When S on O's site next to interstitial Ga in beta-Ga2O3 (C2/m) is calculated with r²SCAN (remark: S_O–Ga_i(+5) may not be converged), the metastable transition level ε(5+/4+) measured from the VBM is 0.44 eV. When an As substitutional on Si neighboring a F substitutional on O in α-quartz SiO<sub>2</sub> (P3<sub>2</sub>21, No. 154) is calculated with r²SCAN, the metastable transition level ε(2+/+) measured from the VBM is 0.81 eV, the metastable transition level ε(+/0) measured from the VBM is 0.97 eV, the metastable acceptor ionization energy (0/-) is 6.54 eV and the metastable transition level ε(-/2-) measured from the VBM is 5.60 eV. We ran r²SCAN on a Sc vacancy defect in cubic Sc<sub>2</sub>O<sub>3</sub> (Ia-3, No. 206) and found that its metastable acceptor ionization energy (0/-) is 1.21 eV, its metastable transition level ε(-/2-) measured from the VBM is 0.92 eV and its metastable transition level ε(2-/3-) measured from the VBM is 0.76 eV. We ran r²SCAN on an O substitutional on N neighboring a N self-interstitial in w-AlN (remark: O_N–N_i(-2) has rearranged away from the named sites) and found that its metastable transition level ε(-/2-) measured from the VBM is 2.23 eV. When a Sn substitutional on Ga neighboring an As vacancy defect in zinc-blende GaAs is calculated with HSE (remark: Sn_Ga–v_As can rearrange into a lower defect), the metastable transition level ε(2+/+) measured from the VBM is 0.76 eV, the metastable transition level ε(2+/+) measured down from the CBM is 0.58 eV, the metastable transition level ε(+/0) measured from the VBM is 0.50 eV and the metastable donor ionization energy (+/0) is 0.85 eV. When an O vacancy defect neighboring the H interstitial in alpha-quartz GeO<sub>2</sub> is calculated with HSE (remark: v_O–H_i(+3) may not be converged), the metastable transition level ε(3+/2+) measured from the VBM is 2.59 eV and the metastable transition level ε(3+/2+) measured down from the CBM is 2.88 eV. When a C substitutional on O in rutile SnO<sub>2</sub> is calculated with HSE (remark: C_O(+6) may not be converged; the host may rearrange around C_O(+6)), the metastable transition level ε(6+/5+) measured from the VBM is 1.32 eV and the metastable transition level ε(6+/5+) measured down from the CBM is 1.53 eV. When an O substitutional on As neighboring a Te substitutional on As in B3 AlAs is calculated with r²SCAN (remark: the host may rearrange around O_As–Te_As(0)), the metastable transition level ε(+/0) measured from the VBM is 0.53 eV.